DFT results

Cs4Y3NpTe8 (R-3m) / r2SCAN+rVV10 / magnetisation 0.074 T
CeLa2Rb3Te6 (C2/m) / r2SCAN+rVV10 / magnetisation 0.024 T